Simulation summary

At the DFT-PBEsol level, C15 LaRh2 [Fd-3m] (on the lattice of LaPt2) shows a ρ × λ (directional average) of 17.97 10⁻¹⁶ Ω m², a polycrystalline Poisson's ratio ν (Hill average) of 0.347, an isotropic aggregate VP of 4.072 km s⁻¹, a vt (polycrystal) of 1.972 km s⁻¹ and a θD^el of 245.6 K.

At the DFT-PBEsol level, tetragonal Ni3Ta [I4/mmm, #139] (lattice fixed to that of TaGa3) shows a ρ × λ (directional average) of 15.01 10⁻¹⁶ Ω m², a ρ0λ within the basal plane of 12.16 10⁻¹⁶ Ω m² and a ρ0λ along c of 28.27 10⁻¹⁶ Ω m².